{"formula": "chalcopyrite AgAlS2", "xc": "DFT (r2SCAN)", "S11 + S12 at 0 K [1/TPa]": 16.2, "0 K compliance matrix element S13 [1/TPa]": -11.9, "0 K compliance matrix element S33 [1/TPa]": 29.8}
{"formula": "Ba2PtNiSb2", "sg": "P-6m2", "xc": "MACE-MPA-0 (machine-learned potential)", "C44 [GPa]": 21.64, "isotropic Poisson ratio (VRH)": 0.313, "longitudinal wave speed cL in a polycrystal [km s⁻¹]": 3.292, "isotropic aggregate VS [km s⁻¹]": 1.717, "θD^el [K]": 185.3}